compound; space group; method; result
C8H24F6N7NiP; P-1; r2SCAN+rVV10; "field gradient Vzz (Ni) -6.13 ×10²¹ V/m²; field gradient's asymmetry (Ni) 0.63; quadrupole coupling size (Ni) 24.0 MHz; highest NQR line (Ni) 12.8 MHz; field gradient Vzz (P) -0.079 ×10²¹ V/m²; field gradient's asymmetry (P) 0.87"
In2Ga9Al; P4/mmm, no. 123; r2SCAN; "field gradient Vzz (In) -1.48 ×10²¹ V/m²; field gradient's asymmetry (In) 0.00; quadrupole coupling size (In) 27.6 MHz; highest NQR line (In) 4.61 MHz; field gradient Vzz (Al) 0.78 ×10²¹ V/m²; field gradient's asymmetry (Al) 0.00"
Rh5ZnB2; Immm, no. 71; r2SCAN; "field gradient Vzz (Zn) 2.72 ×10²¹ V/m²; field gradient's asymmetry (Zn) 0.25; quadrupole coupling size (Zn) 8.02 MHz; highest NQR line (Zn) 2.38 MHz; field gradient Vzz (B) -0.44 ×10²¹ V/m²; field gradient's asymmetry (B) 0.14"
La2NiZn3Ga4; P-4m2, no. 115; r2SCAN; "field gradient Vzz (La) 4.28 ×10²¹ V/m²; field gradient's asymmetry (La) 0.66; quadrupole coupling size (La) 21.3 MHz; highest NQR line (La) 4.36 MHz; field gradient Vzz (Ni) -0.65 ×10²¹ V/m²; field gradient's asymmetry (Ni) 0.00"
CaNi2Si; Pmmn, no. 59; r2SCAN; "field gradient Vzz (Ca) -4.04 ×10²¹ V/m²; field gradient's asymmetry (Ca) 0.18; quadrupole coupling size (Ca) 3.98 MHz; highest NQR line (Ca) 0.851 MHz; field gradient Vzz (Ni) 5.34 ×10²¹ V/m²; field gradient's asymmetry (Ni) 0.35"
SbOF3; Cmcm, no. 63; r2SCAN+rVV10; "field gradient Vzz (Sb) -10.8 ×10²¹ V/m²; field gradient's asymmetry (Sb) 0.74; quadrupole coupling size (Sb) 142 MHz; highest NQR line (Sb) 39.1 MHz; field gradient Vzz (O) 17.4 ×10²¹ V/m²; field gradient's asymmetry (O) 0.02"
Rb; I4_1/amd, no. 141; r2SCAN; "field gradient Vzz (Rb) -0.31 ×10²¹ V/m²; field gradient's asymmetry (Rb) 0.00; quadrupole coupling size (Rb) 0.988 MHz; highest NQR line (Rb) 0.494 MHz"
CsFePO4·6H2O; P1; r2SCAN+U; "field gradient Vzz (Cs) -2.02 ×10²¹ V/m²; field gradient's asymmetry (Cs) 0.27; quadrupole coupling size (Cs) 0.167 MHz; highest NQR line (Cs) 0.036 MHz; field gradient Vzz (Fe) 20.2 ×10²¹ V/m²; field gradient's asymmetry (Fe) 0.05"
LaMnPoO6; C2/c, no. 15; r2SCAN+U; "field gradient Vzz (La) -10.0 ×10²¹ V/m²; field gradient's asymmetry (La) 0.33; quadrupole coupling size (La) 49.9 MHz; highest NQR line (La) 10.6 MHz; field gradient Vzz (Mn) -3.95 ×10²¹ V/m²; field gradient's asymmetry (Mn) 0.27"
Sr2IrPt3As4; P-4m2, no. 115; r2SCAN; "field gradient Vzz (Sr) 0.37 ×10²¹ V/m²; field gradient's asymmetry (Sr) 0.68; quadrupole coupling size (Sr) 2.73 MHz; highest NQR line (Sr) 0.437 MHz"
Tl2MgNp3O12; P-1, no. 2; r2SCAN+U; "field gradient Vzz (Tl) -5.36 ×10²¹ V/m²; field gradient's asymmetry (Tl) 0.88; field gradient Vzz (Mg) -0.62 ×10²¹ V/m²; field gradient's asymmetry (Mg) 0.75; quadrupole coupling size (Mg) 2.99 MHz; highest NQR line (Mg) 0.824 MHz"
Sn2AsP; R-3m, no. 166; r2SCAN; "field gradient Vzz (Sn) 0.00 ×10²¹ V/m²; field gradient Vzz (As) 1.29 ×10²¹ V/m²; field gradient's asymmetry (As) 0.00; quadrupole coupling size (As) 9.72 MHz; highest NQR line (As) 4.86 MHz; field gradient Vzz (P) -0.57 ×10²¹ V/m²"
PdAg2Au; I4/mmm, no. 139; r2SCAN; "field gradient Vzz (Pd) 1.77 ×10²¹ V/m²; field gradient's asymmetry (Pd) 0.00; quadrupole coupling size (Pd) 28.2 MHz; highest NQR line (Pd) 8.47 MHz; field gradient Vzz (Ag) -2.61 ×10²¹ V/m²; field gradient's asymmetry (Ag) 0.00"
KHgUBr6; P-31c, no. 163; r2SCAN+U; "field gradient Vzz (K) 0.74 ×10²¹ V/m²; field gradient's asymmetry (K) 0.00; quadrupole coupling size (K) 1.07 MHz; highest NQR line (K) 0.536 MHz; field gradient Vzz (Br) 12.4 ×10²¹ V/m²; field gradient's asymmetry (Br) 0.32"
BaSrBiNbO6; P222, no. 16; r2SCAN; "field gradient Vzz (Bi) -14.7 ×10²¹ V/m²; field gradient's asymmetry (Bi) 0.13; quadrupole coupling size (Bi) 150 MHz; highest NQR line (Bi) 24.9 MHz; field gradient Vzz (Nb) -1.04 ×10²¹ V/m²; field gradient's asymmetry (Nb) 0.75"
Sc2MgIn5; Amm2, no. 38; r2SCAN; "field gradient Vzz (Mg) -0.52 ×10²¹ V/m²; field gradient's asymmetry (Mg) 0.69; quadrupole coupling size (Mg) 2.52 MHz; highest NQR line (Mg) 0.701 MHz"
Y2Ru5SiB2; P4/mbm, no. 127; r2SCAN; "field gradient Vzz (Y) 12.9 ×10²¹ V/m²; field gradient's asymmetry (Y) 0.66; field gradient Vzz (Si) 3.07 ×10²¹ V/m²; field gradient's asymmetry (Si) 0.00; field gradient Vzz (B) 0.09 ×10²¹ V/m²; field gradient's asymmetry (B) 0.10"
CaSc2Pd9; R-3m, no. 166; r2SCAN; "field gradient Vzz (Ca) 2.84 ×10²¹ V/m²; field gradient's asymmetry (Ca) 0.00; quadrupole coupling size (Ca) 2.80 MHz; highest NQR line (Ca) 0.601 MHz; field gradient Vzz (Sc) 0.93 ×10²¹ V/m²; field gradient's asymmetry (Sc) 0.00"
antiperovskite Nd3PbN; Pm-3m; r2SCAN+rVV10; "field gradient Vzz (Pb) 0.00 ×10²¹ V/m²; field gradient Vzz (N) 0.00 ×10²¹ V/m²"
LaRu2CP; Cmcm, no. 63; r2SCAN; "field gradient Vzz (La) -5.02 ×10²¹ V/m²; field gradient's asymmetry (La) 0.60; quadrupole coupling size (La) 25.0 MHz; highest NQR line (La) 5.16 MHz; field gradient Vzz (Ru) 4.44 ×10²¹ V/m²; field gradient's asymmetry (Ru) 0.80"
LaAu6Al3; P1, no. 1; r2SCAN; "field gradient Vzz (La) 9.05 ×10²¹ V/m²; quadrupole coupling size (La) 45.1 MHz; highest NQR line (La) 9.64 MHz"
CaAg2Al3; P6/mmm; r2SCAN; "field gradient Vzz (Ca) 1.47 ×10²¹ V/m²; field gradient's asymmetry (Ca) 0.00; quadrupole coupling size (Ca) 1.45 MHz; highest NQR line (Ca) 0.310 MHz; field gradient Vzz (Ag) -4.10 ×10²¹ V/m²; field gradient's asymmetry (Ag) 0.00"
AgCr2O6; P-1, no. 2; r2SCAN+U; "field gradient Vzz (Ag) -3.53 ×10²¹ V/m²; field gradient's asymmetry (Ag) 0.78"
Cs2KSn2Cl7; I4/mmm; r2SCAN+rVV10; "field gradient Vzz (Cs) -3.81 ×10²¹ V/m²; field gradient's asymmetry (Cs) 0.00; quadrupole coupling size (Cs) 0.316 MHz; highest NQR line (Cs) 0.068 MHz; field gradient Vzz (K) 0.199 ×10²¹ V/m²; field gradient's asymmetry (K) 0.00"
BaRh3In2; P6/mmm; r2SCAN; "field gradient Vzz (Ba) 5.54 ×10²¹ V/m²; field gradient's asymmetry (Ba) 0.00; quadrupole coupling size (Ba) 31.6 MHz; highest NQR line (Ba) 15.8 MHz; field gradient Vzz (Rh) -4.98 ×10²¹ V/m²; field gradient's asymmetry (Rh) 0.57"
Rb2NaTaSe4; Fddd, no. 70; r2SCAN+rVV10; "field gradient Vzz (Se) -0.58 ×10²¹ V/m²; field gradient's asymmetry (Se) 0.53"
Tm6FeSb2; P-62m, no. 189; r2SCAN+rVV10; "field gradient Vzz (Fe) 0.15 ×10²¹ V/m²; field gradient's asymmetry (Fe) 0.00; field gradient Vzz (Sb) -1.85 ×10²¹ V/m²; field gradient's asymmetry (Sb) 0.00; quadrupole coupling size (Sb) 24.3 MHz; highest NQR line (Sb) 7.28 MHz"
MgTi2NiIr2Al2; P-4m2, no. 115; r2SCAN; "field gradient Vzz (Al) -0.107 ×10²¹ V/m²; field gradient's asymmetry (Al) 0.65; quadrupole coupling size (Al) 0.379 MHz; highest NQR line (Al) 0.106 MHz"
Mn5Co4Ru; P4/mmm, no. 123; r2SCAN; "field gradient Vzz (Ru) -0.64 ×10²¹ V/m²; field gradient's asymmetry (Ru) 0.00; quadrupole coupling size (Ru) 7.11 MHz; highest NQR line (Ru) 2.13 MHz"
ScFe2RuC; P4/mmm, no. 123; r2SCAN; "field gradient Vzz (Sc) 0.37 ×10²¹ V/m²; field gradient's asymmetry (Sc) 0.00; quadrupole coupling size (Sc) 1.99 MHz; highest NQR line (Sc) 0.427 MHz; field gradient Vzz (Fe) -2.42 ×10²¹ V/m²; field gradient's asymmetry (Fe) 0.92"
RbSrF3; P4/mbm, no. 127; r2SCAN; "field gradient Vzz (Rb) 6.23 ×10²¹ V/m²; field gradient's asymmetry (Rb) 0.77; quadrupole coupling size (Rb) 20.1 MHz; highest NQR line (Rb) 11.0 MHz; field gradient Vzz (Sr) 0.187 ×10²¹ V/m²; field gradient's asymmetry (Sr) 0.00"
W7Co6; R-3m, no. 166; r2SCAN; "field gradient Vzz (Co) 1.65 ×10²¹ V/m²; field gradient's asymmetry (Co) 0.08; quadrupole coupling size (Co) 16.7 MHz; highest NQR line (Co) 3.58 MHz"